DFT results

Tb3FeGaS7 [P6_3] by r²SCAN → bulk modulus 67 GPa
Ba5As2OTe [P4/mmm] by r²SCAN → bulk modulus 37 GPa
AuSb2Xe2F12 [P-1] by r2SCAN+rVV10 → bulk modulus 17 GPa
Ta2WSi2 [P4/mbm] by PET-OMAD-S (machine-learned potential) → bulk modulus 222 GPa
MgAlON [Pca2_1] by r²SCAN → bulk modulus 161 GPa
MgCd2ZnTe4 [I-42m] by r2SCAN+rVV10 → bulk modulus 44 GPa
Ba3CaS4 [P4/mmm] by r2SCAN+rVV10 → bulk modulus 49 GPa
CrPdP [P-62m] by PBEsol → bulk modulus 162 GPa
Mo3RuAl5B3 [Cmcm] by r²SCAN → bulk modulus 212 GPa
AlAsO4 [P3121] by r²SCAN → bulk modulus 35 GPa; vs measured: bulk modulus = 36 GPa (trigonal)
C7H4N2O2Se [P2_1] by r2SCAN+rVV10 → bulk modulus 14 GPa
Ca3Ag3Au2 [P-62m] by r²SCAN → bulk modulus 56 GPa
Ho4CdS2 [Cmcm] by r²SCAN → bulk modulus 79 GPa
Y2MnCoSi2 [P2_1/m] by r²SCAN → bulk modulus 92 GPa
La2Pt5Cu5 [Pmmm] by r²SCAN → bulk modulus 158 GPa
YScAl [Cmcm] by r²SCAN → bulk modulus 63 GPa
Ti2CrGa5 [P4/mmm] by r²SCAN → bulk modulus 111 GPa
GaAlP2 [C2/m] by SG4 → bulk modulus 80 GPa
Hf2ZrO3 [P-62m] by r²SCAN → bulk modulus 218 GPa
CdZn4S3Te2 [Imm2] by PET-OMAD-S (machine-learned potential) → bulk modulus 60 GPa
ZrFeGe2 [Cmce] by r²SCAN → bulk modulus 130 GPa
TaNbC [P3m1] by PBEsol → bulk modulus 253 GPa
Sc2RuZn2 [I4/mmm] by PBEsol → bulk modulus 107 GPa
Zr2GeAsTe2 [P-4m2] by r2SCAN+rVV10 → bulk modulus 49 GPa
Ba2ZrS4 [I4/mmm] by r2SCAN+rVV10 → bulk modulus 62 GPa
FeCo3Rh4Si4 [Pm] by PBEsol → bulk modulus 226 GPa
AgScSe2 [R3m] by r²SCAN → bulk modulus 63 GPa
erniggliite (Tl2SnAs2S6) by r2SCAN+rVV10 → bulk modulus 37 GPa
AgBiSbS4 [Imma] by r2SCAN+rVV10 → bulk modulus 63 GPa
Pd3CuGa4 [R3] by r²SCAN → bulk modulus 142 GPa
TmRhSn [P-62m] by r²SCAN → bulk modulus 122 GPa
Cd2AsBr [I-42d] by r2SCAN+rVV10 → bulk modulus 37 GPa